First-principles data

PBEsol gives Cs3ScF6 (I4/m) a unit cell volume of 428.3 Å³, a number of atoms in the cell of 20 and a volume per atom of 21.42 Å³. MACE-MPA-0 (machine-learned potential) predicts that Cu4GeSiO8 (P3m1) has a unit cell volume of 154.2 Å³ and a number of atoms in the cell of 14. r²SCAN gives HfCu2 (I4/mmm) a unit cell volume (Z = 2) of 88.71 Å³ and a volume per atom of 14.79 Å³. SevenNet-l3i5 (machine-learned potential) predicts that Pd2Pb (P63/mmc) has a unit cell volume (6 atoms) of 111.5 Å³. r²SCAN gives V3Zn2 (I4/mmm) a unit cell volume of 137.2 Å³, a number of formula units Z of 2 and a volume per atom of 13.72 Å³. PBEsol predicts that Zr2AlC (R-3m) has a unit cell volume (hexagonal axes, 12 atoms) of 202.8 Å³. r2SCAN+U gives ZrTiVO6 (Pna21) a unit cell volume of 377.3 Å³ and a number of formula units Z of 4. r²SCAN gives BaCo4As12 (Im-3) a unit cell volume (Z = 2) of 587.9 Å³.